First-principles data

HSE run on zircon-type thorium silicate finished: total spin moment per formula unit = 0.00 μB
GGA-PBE run on CoNi2Fe (space group P4/mmm) finished: total spin moment per formula unit = 5.63 μB
r2SCAN+U run on Cs2CdCoO4 (space group I-4) finished: total spin moment per formula unit = 0.00 μB
r2SCANh run on hexagonal GaInS3 (space group P61, No. 169) finished: total spin moment per formula unit = 0.00 μB